DFT results

According to PET-MAD-S 1.6+D3(BJ) (machine-learned potential), In2Po5 in C2/m has a unit cell volume of 507.7 Å³, a number of formula units Z of 2 and a volume per atom of 36.26 Å³.

At the MS2 level, wolframite-type MnWO4 shows a volume of the unit cell (12 atoms) of 136.0 Å³ and a volume per atom of 11.33 Å³.

According to r²SCAN, Li2SnN2 in I-42d has a unit cell volume of 235.8 Å³ and a number of formula units Z of 4.

At the vdW-DF-cx level, ZrSiS4 in C2/m shows a unit-cell volume of 542.6 Å³, a number of formula units Z of 4 and a volume per atom of 22.61 Å³.

According to r²SCAN, NaAg2Cl3 in I4/mmm has a unit cell volume of 257.9 Å³ and a number of atoms in the cell of 12.

According to r²SCANh, Ga2SiS in I-42d has a cell volume of 342.7 Å³, a number of formula units Z of 4 and a volume per atom of 21.42 Å³.

At the PET-OMat-S (machine-learned potential) level, HfZrCoSi2 in C2/m shows a cell volume of 316.2 Å³, a number of atoms in the cell of 20 and a volume per atom of 15.81 Å³.

According to r²SCAN+rVV10, In2AsTe3 in Immm has a conventional cell volume of 339.7 Å³ and a number of atoms in the cell of 12.